Calculated properties

Task: estimate the r²SCAN result for an isolated Mo solute atom in CoN₃Nb₂ [P-62m, no. 189].
Answer: enthalpy of solution of Mo substituting for Nb -0.79 eV, enthalpy of solution of Mo substituting for Nb at the solubility limit 0.46 eV and relaxation volume of Mo on the Nb site -1.9 Å³